Calculated properties

| Formula | Symmetry | Theory | ρλ product along the least favorable axis [×10⁻¹⁶ Ω m²] |
|---|---|---|---|
| LaNi2Pt | R-3m | r2SCAN meta-GGA | 31.9 |
| InF | Pnma | r2SCAN+rVV10 | 203 |
| Sr2Pt4InSn3 | P-4m2 | r2SCAN meta-GGA | 33.2 |
| YAuIn2 | P4/mmm | r2SCAN meta-GGA | 13.9 |